First-principles data

1. ULi$_{2}$Cl$_{6}$ [#163]: r²SCAN+rVV10 exfoliation energy 11.0 meV/Å², exfoliation energy 45 meV/atom, layer ionisation energy 6.30 eV
2. PbIn2I2Br2 [C2/m]: r²SCAN+rVV10 exfoliation energy 17.2 meV/Å², exfoliation energy 97 meV/atom, layer ionisation energy 5.74 eV, layer electron affinity 3.25 eV